First-principles data

- HfSiS (001) [P4/nmm] on top of InP (110) [F-43m]: r²SCAN+rVV10 with HSE06 band edges (remark: this method failed a lab check: a barrier's change between two metals on one substrate) ΦBn 0.47 eV, ΦBp 0.91 eV
- NiGa/InAs (110) interface: r²SCAN with HSE06 band edges (remark: this method failed a lab check: a barrier's change between two contacts on one III–V crystal; this method failed a lab check: a barrier's change between two nitrides or other such compounds on Si or Ge) ΦBn -0.45 eV, ΦBp 0.69 eV
- P63/mmc Ti(10-10) on C2/m AlNbO4(20-1): r²SCAN+rVV10 with HSE06 band edges (remark: this method failed a lab check: a barrier's change between two metals on one substrate) ΦBn 0.18 eV, ΦBp 4.94 eV
- Ta2C (10-10) [P-3m1] on top of SrS (100) [Fm-3m], lattice match 2: r²SCAN+rVV10 with HSE06 band edges (remark: this method failed a lab check: a barrier's change between two metals on one substrate) ΦBn 0.249 eV, ΦBp 3.17 eV